DFT results

Crystal  Symmetry  Functional  Result
Sn2SiGeO8  Pm  SevenNet-0 (machine-learned potential)  unit-cell volume 128.3 Å³; number of atoms in the cell 12
La₃Hg₁₃  Amm2  r2SCAN  unit-cell volume (32 atoms) 832.0 Å³
Sn₂Si₃C₄Ge  R3m  LDA  unit-cell volume (hexagonal axes, 30 atoms) 416.9 Å³; volume per atom 13.90 Å³
BaSn2S5  Pccn  r2SCAN  unit-cell volume 833.3 Å³; number of atoms in the cell 32
MgGe(OH)₆  P1  r2SCAN+U+rVV10  unit-cell volume (Z = 1) 100.1 Å³
Rb₃PdBr₆  P2₁/c  r2SCAN+rVV10  unit-cell volume (Z = 2) 696.4 Å³
Rb₂NaAlH₆  Fm-3m  r2SCAN  unit-cell volume (40 atoms) 566.4 Å³; volume per atom 14.16 Å³
AgC4P3  Ima2  rev-vdW-DF2  unit-cell volume 638.2 Å³; number of atoms in the cell 32; volume per atom 19.94 Å³
Fe₂PtPdNi₂  P4/mmm  MACE-MPA-0 (machine-learned potential)  unit-cell volume (6 atoms) 78.43 Å³
Zn8La4C4AsP3  I4mm  PBE  unit-cell volume (Z = 2) 750.2 Å³
AuCuSn₂  Pnnm  WC  unit-cell volume 167.4 Å³; number of atoms in the cell 8
AgAl5  C2/m  EAM (force field)  unit-cell volume 199.8 Å³; number of formula units Z 2
antifluorite lithium sulphide  -  MACE-MPA-0 (machine-learned potential)  unit-cell volume (12 atoms) 188.2 Å³
TiAuIn  R3m  r2SCAN  unit-cell volume (hexagonal axes) 2998 Å³; number of formula units Z 48
NiS₂O₇  P2₁/c  r2SCAN+U  unit-cell volume (40 atoms) 568.4 Å³
BaAuAs  P6₃/mmc  r2SCAN  unit-cell volume 165.4 Å³; number of atoms in the cell 6
In₂Al₃As₃Bi₂  Imm2  PET-MAD-S 1.6 (machine-learned potential)  unit-cell volume (Z = 2) 570.4 Å³; volume per atom 28.52 Å³
L12 NiPt₃  -  PBE  unit-cell volume (Z = 1) 58.23 Å³
FeCoAlSi  Pmmm  r2SCAN  unit-cell volume (Z = 1) 42.64 Å³
HfTaNbWC₄  Cm  HSE06  unit-cell volume (Z = 2) 177.5 Å³; volume per atom 11.09 Å³
HfZr₂C  Cmmm  LDA  unit-cell volume 141.1 Å³; number of formula units Z 2; volume per atom 17.63 Å³
Y4SnSiS2  I-4m2  SevenNet-0 (machine-learned potential)  unit-cell volume (16 atoms) 391.0 Å³
SrZrP₂O₈  C2/m  r2SCAN  unit-cell volume 335.6 Å³; number of formula units Z 2; volume per atom 13.98 Å³
K3Cu3As2  R-3m  PBEsol+D3  unit-cell volume (hexagonal axes, Z = 3) 550.0 Å³; volume per atom 22.91 Å³